{"compound": "Zr5AgGe3", "space_group": "P6_3/mcm", "method": "r²SCAN", "unit cell volume (18 atoms) [Å³]": 346.5}
{"compound": "Hf4Si2CN", "space_group": "P-3m1", "method": "HSE06", "unit cell volume [Å³]": 120.7, "number of atoms in the cell": 8}
{"compound": "W2MoC3", "space_group": "P-6m2", "method": "r²SCAN", "unit cell volume (6 atoms) [Å³]": 62.34}
{"compound": "NaPuCO5", "space_group": "P6_3/mmc", "method": "PBEsol", "unit cell volume [Å³]": 202.7, "number of formula units Z": 2}
{"compound": "SrPdSn2Si", "space_group": "I4mm", "method": "HSE06", "unit cell volume (Z = 2) [Å³]": 233.5}
{"compound": "NiAuCu2", "space_group": "R3m", "method": "r²SCAN", "unit cell volume (hexagonal axes) [Å³]": 156.5, "number of formula units Z": 3}
{"compound": "HgInPS", "space_group": "R3m", "method": "PET-MAD-S 1.6 (machine-learned potential)", "unit cell volume (hexagonal axes, 12 atoms) [Å³]": 309.7}
{"compound": "cubic perovskite barium titanate", "method": "HSE06", "unit cell volume [Å³]": 62.90, "number of formula units Z": 1, "volume per atom [Å³]": 12.58}
{"compound": "Y3C12Se2", "space_group": "P-3m1", "method": "rev-vdW-DF2", "unit cell volume (17 atoms) [Å³]": 217.6}
{"compound": "Sc2Cu2Sn", "space_group": "P4/mbm", "method": "r2SCAN+SOC", "unit cell volume [Å³]": 178.2, "number of atoms in the cell": 10}
{"compound": "Fe2GeS4 (iron germanium sulfide)", "space_group": "I-42m", "method": "r²SCAN", "unit cell volume [Å³]": 291.8, "number of formula units Z": 2}
{"compound": "ordered ScAl0.5Ga0.5Sb2", "space_group": "P4/mmm", "method": "PBE", "unit cell volume [Å³]": 203.7, "number of atoms in the cell": 8, "volume per atom [Å³]": 25.47}
{"compound": "Ti4S2Se3Te3", "space_group": "P3m1", "method": "r2SCAN+D3(BJ)", "unit cell volume [Å³]": 277.2, "number of formula units Z": 1}
{"compound": "ZrTiCl5F", "space_group": "I4mm", "method": "SevenNet-l3i5 (machine-learned potential)", "remark": "not the ground state", "unit cell volume (Z = 2) [Å³]": 453.1}
{"compound": "Sr2CaMoO6", "space_group": "P21/c", "method": "r²SCAN", "unit cell volume [Å³]": 275.8, "number of formula units Z": 2}
{"compound": "Pt3Se2", "space_group": "R32", "method": "r2SCAN+rVV10", "unit cell volume (hexagonal axes, 15 atoms) [Å³]": 278.2}
{"compound": "half-Heusler LiCdP", "method": "r²SCAN", "unit cell volume [Å³]": 226.1, "number of formula units Z": 4, "volume per atom [Å³]": 18.84}
{"compound": "Au4Si", "space_group": "I-42m", "method": "r²SCAN", "unit cell volume [Å³]": 180.3, "number of formula units Z": 2}
{"compound": "YCuOSe", "space_group": "P4/nmm", "method": "HSE06", "unit cell volume (8 atoms) [Å³]": 131.9}
{"compound": "Na3MoO4Cl", "space_group": "P4/nmm", "method": "rev-vdW-DF2", "unit cell volume (18 atoms) [Å³]": 299.7}
{"compound": "CaPdCuGa", "space_group": "R3m", "method": "r²SCAN", "unit cell volume (hexagonal axes, Z = 3) [Å³]": 237.3}
{"compound": "NbRu5CuAl5", "space_group": "I-4m2", "method": "r²SCAN", "unit cell volume (Z = 2) [Å³]": 327.7}
{"compound": "ordered Hf0.5Zr0.5Si0.5Ge0.5O4", "space_group": "I-4m2", "method": "PBEsol", "unit cell volume (24 atoms) [Å³]": 271.2}
{"compound": "BaCd2Sb", "space_group": "P4mm", "method": "HISS", "unit cell volume (4 atoms) [Å³]": 132.6, "volume per atom [Å³]": 33.15}